LDA gives rhombohedral CoCdZn4O6 [R3] (remark: another spin order may be lower) a net magnetic moment of 3.09 μB/formula unit. r2SCAN gives triclinic Na2AgI4 [P1] a net moment of 0.00 μB/formula unit.